First-principles data

Within r2SCAN meta-GGA, Bi2Ni4ZrHf2Sb2 (space group I-42m, No. 121) is found to have a constant-volume heat capacity (Cv, 50 K) of 81 J/(mol K), a constant-volume heat capacity (Cv, 100 K) of 180 J/(mol K), a constant-volume heat capacity (Cv, 200 K) of 244 J/(mol K), a constant-volume heat capacity (Cv, 298 K) of 260 J/(mol K), a constant-volume heat capacity (Cv, 600 K) of 271 J/(mol K) and a constant-volume heat capacity (Cv, 1000 K) of 273 J/(mol K).
AlGaAg2Sc4 (space group R-3m, No. 166) was studied in r2SCAN meta-GGA, where its hull distance equals 5 meV/atom, its atomisation energy per atom equals 3.97 eV atom⁻¹, its DOS at E_F equals 0.57 per eV per atom, its bare linear specific-heat coefficient γ_b equals 10.80 mJ/(mol K²) and its calculated density equals 5.19 g/cm³.